Computed values

1. Cs₂Sb₂Al₂O₇ (P3̄m1, no. 164): GGA-PBEsol lowest ω_opt(Γ) (< 0 if imaginary) 37.97 cm⁻¹, lattice thermal conductivity at 300 K, averaged over x, y and z 1.780 W/(m K), in-plane (⊥ c) lattice thermal conductivity at 300 K 2.288 W/(m K), lattice thermal conductivity in the c direction at 300 K 0.764 W/(m K), lattice thermal conductivity (κxx + κyy + κzz)/3 at 300 K with one isotope per element 1.781 W/(m K)
2. fluorite-type LuH2 (Fm-3m): PET-MAD-S 1.6 (machine-learned potential) lowest ω_opt(Γ) (< 0 if imaginary) 1086 cm⁻¹
3. antifluorite dimagnesium stannide (Fm3̄m, no. 225), at p = 3 GPa: GGA-PBEsol lowest ω_opt(Γ) (< 0 if imaginary) 211.7 cm⁻¹
4. ZnMg₂O₃ (P3̄m1, no. 164), uniaxially strained by +1.6% along [0001], zero transverse strain: GGA-PBEsol lowest ω_opt(Γ) (< 0 if imaginary) 129.0 cm⁻¹, orientationally averaged electronic relative permittivity εr,∞ 3.827, n∞ (orientational average) 1.956, extraordinary minus ordinary refractive index -0.012
5. AlGaInP₃ (P3m1, no. 156): GFN1-xTB (tight binding) lowest ω_opt(Γ) (< 0 if imaginary) 50.33 cm⁻¹
6. tetragonal zirconium oxide: GGA-PBEsol lowest ω_opt(Γ) (< 0 if imaginary) 117.5 cm⁻¹, lattice thermal conductivity at 300 K, averaged over x, y and z 5.606 W/(m K), in-plane (⊥ c) lattice thermal conductivity at 300 K 6.225 W/(m K), lattice thermal conductivity in the c direction at 300 K 4.367 W/(m K), lattice thermal conductivity (κxx + κyy + κzz)/3 at 300 K with one isotope per element 5.627 W/(m K) [experiment: thermal conductivity = 2.3 W/(m K) (TZP ceramic), thermal conductivity = 3 W/(m K) (tetragonal, ceramic, yttria-stabilised (Y-TZP)), thermal conductivity = 2.5 W/(m K) (tetragonal, ceramic, 293 K, Y2O3-stabilised (Y-TZP))]
7. CdCS3 (R-3c): GGA-PBE lowest ω_opt(Γ) (< 0 if imaginary) -60.15 cm⁻¹
8. TiSiC₂ (R3m, no. 160), ε_biax = +2% in the (0001) plane: PET-MAD-S 1.6+D3(BJ) (machine-learned potential) lowest ω_opt(Γ) (< 0 if imaginary) 206.4 cm⁻¹, lattice thermal conductivity at 300 K, averaged over x, y and z 125.3 W/(m K), in-plane (⊥ c) lattice thermal conductivity at 300 K 138.0 W/(m K), lattice thermal conductivity in the c direction at 300 K 99.95 W/(m K), lattice thermal conductivity (κxx + κyy + κzz)/3 at 300 K with one isotope per element 140.7 W/(m K)